First-principles data

Formula	Symmetry	System	Method	Largest N–ligand distance in the first coordination shell [angstrom]	Dilatation ΔV/V [%]
C30H16N9	P-1	at p = 1 GPa	r2SCAN+D3(BJ)	1.472	-6.946